| Formula | Space group | Method | Remark | Result |
|---|---|---|---|---|
| B1 Cu1 S2 | I$\bar{4}$2d | r²SCAN | signs depend on the cell's orientation | piezoelectric stress coefficient (e14) -0.04 C/m²; piezoelectric stress coefficient (e36) -0.19 C/m² |
| Ba3SrSi8O8N8 | P1 | r²SCAN | signs depend on the cell's orientation | piezoelectric stress coefficient (e21) 0.02 C/m²; piezoelectric stress coefficient (e22) 0.12 C/m²; piezoelectric stress coefficient (e23) 0.01 C/m²; piezoelectric stress coefficient (e24) 0.08 C/m²; piezoelectric stress coefficient (e25) -0.06 C/m²; piezoelectric stress coefficient (e26) -0.03 C/m² |
| Mo1 O24 P6 V3 | P1 | r2SCAN+U and HSE06 | signs depend on the cell's orientation | piezoelectric stress coefficient (e21) 0.09 C/m²; piezoelectric stress coefficient (e22) 0.04 C/m²; piezoelectric stress coefficient (e23) 0.03 C/m²; piezoelectric stress coefficient (e24) -0.07 C/m²; piezoelectric stress coefficient (e25) -0.09 C/m²; piezoelectric stress coefficient (e26) -0.08 C/m² |
| Co1 La1 O6 Se1 | P312 | r2SCAN+U | signs depend on the cell's orientation | piezoelectric stress coefficient (e14) -0.15 C/m²; piezoelectric stress coefficient (e22) -0.26 C/m² |
| alpha-zinc diphosphide | - | r²SCAN | signs depend on the cell's orientation | piezoelectric stress coefficient (e14) 0.01 C/m² |
| Ca1 F8 Hf1 Li2 | I$\bar{4}$ | r²SCAN | signs depend on the cell's orientation | piezoelectric stress coefficient (e14) -0.10 C/m²; piezoelectric stress coefficient (e15) -0.07 C/m²; piezoelectric stress coefficient (e31) -0.04 C/m²; piezoelectric stress coefficient (e36) 0.12 C/m² |
| ZnAlSbTe | R3m | r2SCAN+rVV10 and r2SCAN | signs depend on the cell's orientation | piezoelectric stress coefficient (e15) 0.06 C/m²; piezoelectric stress coefficient (e22) 0.07 C/m²; piezoelectric stress coefficient (e31) 0.10 C/m²; piezoelectric stress coefficient (e33) -0.03 C/m² |
| K2Ca2(CO3)3 | R3 | r²SCAN | signs depend on the cell's orientation | piezoelectric stress coefficient (e11) -0.43 C/m²; piezoelectric stress coefficient (e14) 0.02 C/m²; piezoelectric stress coefficient (e15) 0.02 C/m²; piezoelectric stress coefficient (e22) -0.10 C/m²; piezoelectric stress coefficient (e31) 0.00 C/m²; piezoelectric stress coefficient (e33) -0.09 C/m² |